First-principles data

| Crystal | Space group | Theory | Result |
|---|---|---|---|
| GaAl₅As₄Sb₂ | P3m1, trigonal | DFT (PBEsol) | cell volume V (Z = 1) 299.4 Å³ |
| CeCuSn | P63/mmc | DFT (r2SCAN) | unit-cell volume 146.6 Å³; number of atoms in the cell 6; volume per atom 24.44 Å³ |
| hcp Rh | P63/mmc | GFN1-xTB (tight binding) | unit-cell volume (2 atoms) 28.80 Å³ |
| technetium(VI) fluoride | R3̄, rhombohedral | HSE06+D3(BJ) | conventional cell volume (hexagonal axes) 312.7 Å³; number of atoms in the cell 21 |
| Sc2InGaS6 | R3 | DFT (PBEsol) | unit cell volume (hexagonal axes, 30 atoms) 609.5 Å³ |
| Li₂MgIn | F4̄3m, cubic | DFT (r2SCAN) | conventional cell volume (16 atoms) 312.6 Å³; volume per atom 19.54 Å³ |
| Pd₃Zn | I4/mmm, tetragonal | DFT (r2SCAN) | cell volume 116.3 Å³; number of formula units Z 2 |
| YAg₃O | P4/nmm, tetragonal | DFT (r2SCAN) | unit-cell volume (Z = 2) 185.7 Å³ |
| Ba₆IrAu | Fdd2, orthorhombic | DFT (r2SCAN) | unit cell volume 3361 Å³; number of formula units Z 8; volume per atom 52.51 Å³ |
| VNi | P4/mmm, tetragonal | DFT (PBEsol) | unit cell volume (2 atoms) 22.84 Å³ |
| InAg₃O₂ | R3̄m, rhombohedral | DFT (PBE) | volume of the conventional unit cell (hexagonal axes, Z = 3) 361.0 Å³ |
| V₃WRu₂ | P4/mmm, tetragonal | DFT (r2SCAN) | unit-cell volume 82.38 Å³; number of atoms in the cell 6; volume per atom 13.73 Å³ |
| orthorhombic zinc tantalate | - | r2SCANh | cell volume V (Z = 4) 405.0 Å³; volume per atom 11.25 Å³ |
| Au2HgO4 | I41/a | MACE-MPA-0 (machine-learned potential) | unit-cell volume (Z = 4) 392.7 Å³; volume per atom 14.02 Å³ |
| AgNiO₃ | Cmmm, orthorhombic | DFT (r2SCAN) | cell volume 206.8 Å³; number of formula units Z 4; volume per atom 10.34 Å³ |
| Y₃InN | Pm3̄m, cubic | PET-OMAD-S (machine-learned potential) | unit cell volume 107.8 Å³; number of formula units Z 1 |